Computed values

formula	symmetry	method	real relative permittivity (n² − k²) at 633 nm	absorptive part ε2 of the complex permittivity for 633 nm light
MnPd₇As₂	I4/mmm	r²SCAN	-4.1	21
Ba₃Ag₄Bi₄	Immm	r2SCAN+rVV10	16	19
ScNiRu	Imma	r²SCAN	-7.1	31
Ir₂Pd₃	R-3m	r²SCAN	-26	25
Ag₆InGa₈	R-3	r²SCAN	-25	27
TiRhPdCu	Pmmm	r²SCAN	17	59
ScPdPtAu	I-4m2	r²SCAN	1.0	28
Y₃Pt₇Au₂	R-3m	r²SCAN	-0.76	21
ScVZn₄	F-43m	r²SCAN	11	26
La₃NiAg	C2/m	r²SCAN	-7.3	20
Ni₃Sb₂Te₂	C2/m	r²SCAN	-9.3	18
La₂Cu₄AuGe₃	P-4m2	r²SCAN	-2.5	14
Ca₃CuGa₃Si₂	P-62m	r²SCAN	8.2	37
Fe₃Pt	Fm-3m	r²SCAN	-11	17
CrFe2Ir	I4/mmm	r²SCAN	4.8	30
LaSnSb₂	P4/mmm	r2SCAN+rVV10	-9.2	18
RhAu₂Zn₂	Cmmm	r²SCAN	-10	15
TaCu₄Au₅	P4/mmm	r²SCAN	-9.8	10
Cu₂MgMnS₄	I-42m	r²SCAN	2.2	0.86
MgTiPt2Bi2	I-42d	r²SCAN	13	20
Zr₆NiSn₂	P-62m	r²SCAN	0.83	17
Nb5CrRu4	P4/mmm	r²SCAN	7.4	38
ZrRhIn	Pnma	r²SCAN	2.5	22
VNi₂B₄	Immm	r²SCAN	4.5	22
SrRhSb	P2₁/c	r2SCAN+rVV10	0.65	16
Au₂AgIn	Fm-3m	r²SCAN	-12	15
Y₃SiTe₂	C2/c	r2SCAN+rVV10	7.1	7.4
Hf₄BiSbP₂	P-6m2	r²SCAN	3.1	15
Sc₂MgPt₉	P4/mmm	r²SCAN	12	26
Ba₂LaAg₆	P6/mmm	r²SCAN	-5.9	12
Ce₅Fe₂B₆	R-3m	r²SCAN	4.8	22
Au₃InGe	P2₁/m	r²SCAN	-17	22